{"compound": "trigonal H2HfO6P2", "space_group": "P-3", "method": "r2SCAN+SOC", "r2SCAN gap with the coupling [eV]": 5.72}
{"compound": "triclinic C4H8AgBF4S2", "space_group": "P-1", "method": "r2SCAN+SOC", "r2SCAN gap with the coupling [eV]": 3.14}
{"compound": "Ba(N3)Cl", "space_group": "P21/m", "method": "r2SCAN+SOC", "r2SCAN gap with the coupling [eV]": 4.52}
{"compound": "rhombohedral In3K3O8Pd", "space_group": "R-3m", "method": "r2SCAN+SOC", "r2SCAN gap with the coupling [eV]": 1.88}
{"compound": "triclinic C12H12N2O8S", "space_group": "P-1", "method": "r2SCAN+SOC", "r2SCAN gap with the coupling [eV]": 2.95}
{"compound": "triclinic Ca2Nb2O7", "space_group": "P-1", "method": "r2SCAN+SOC", "r2SCAN gap with the coupling [eV]": 4.60, "experiment": "Ca2Nb2O7 (phase not stated): band gap 4.3 eV (powder)"}
{"compound": "orthorhombic GaNa2O3Rb", "space_group": "Cmcm", "method": "r2SCAN+SOC", "r2SCAN gap with the coupling [eV]": 3.36}
{"compound": "monoclinic IrNbSe4", "space_group": "Cm", "method": "r2SCAN+SOC", "r2SCAN gap with the coupling [eV]": 0.28}
{"compound": "monoclinic Se6SiSn4", "space_group": "Cc", "method": "r2SCAN+SOC", "r2SCAN gap with the coupling [eV]": 1.17}
{"compound": "orthorhombic FI2Li6N", "space_group": "Pmmn", "method": "r2SCAN+SOC", "r2SCAN gap with the coupling [eV]": 2.61}
{"compound": "orthorhombic Ge2Sr5Te2", "space_group": "Cmce", "method": "r2SCAN+SOC", "r2SCAN gap with the coupling [eV]": 1.08}
{"compound": "monoclinic AgPaS4Tl2", "space_group": "P2/m", "method": "r2SCAN+SOC", "r2SCAN gap with the coupling [eV]": 0.49}
{"compound": "Sc2SeS2", "space_group": "Immm", "method": "r2SCAN+SOC", "r2SCAN gap with the coupling [eV]": 1.53}
{"compound": "rhombohedral Sb6SnTe10", "space_group": "R-3m", "method": "r2SCAN+SOC", "r2SCAN gap with the coupling [eV]": 0.08}
{"compound": "rhombohedral Br6GaK2Sb", "space_group": "R3", "method": "r2SCAN+SOC", "r2SCAN gap with the coupling [eV]": 0.81}
{"compound": "rhombohedral AgInO8Se2", "space_group": "R-3", "method": "r2SCAN+SOC", "r2SCAN gap with the coupling [eV]": 2.34}
{"compound": "C11H9Cl2N3O4", "space_group": "P-1", "method": "r2SCAN+SOC", "r2SCAN gap with the coupling [eV]": 1.31}